Computed values

1. NiCuPb2 (P-3m1), lattice fixed to that of NiCuSb2: r2SCAN (remark: without LO-TO splitting) highest Γ-point phonon frequency 224 cm⁻¹
2. 2H delafossite YCuO2: PBEsol (remark: without LO-TO splitting) highest Γ-point phonon frequency 730 cm⁻¹
3. MnBeZn2O4 (I-42m), lattice fixed to that of MgBeZn2O4: r2SCAN (remark: without LO-TO splitting) highest Γ-point phonon frequency 691 cm⁻¹
4. Ag3VS4 (Pmn2_1): r2SCAN (remark: without LO-TO splitting) highest Γ-point phonon frequency 473 cm⁻¹
5. GaBAs2 (P-4m2), at 9 GPa: r2SCAN (remark: without LO-TO splitting) highest Γ-point phonon frequency 660 cm⁻¹
6. AgSnGaF6 (P312): PBEsol (remark: without LO-TO splitting) highest Γ-point phonon frequency 489 cm⁻¹
7. cubic KTaO3, -0.75% (110) biaxial strain: r2SCAN (remark: without LO-TO splitting) highest Γ-point phonon frequency 561 cm⁻¹ [lab value: unstrained KTaO3 (cubic perovskite, Pm-3m): highest zone-centre phonon = 838 cm⁻¹ (232 K, infrared reflectance)]
8. RbKNaAs (F-43m): MACE-MPA-0 (machine-learned potential) (remark: without LO-TO splitting) highest Γ-point phonon frequency 143 cm⁻¹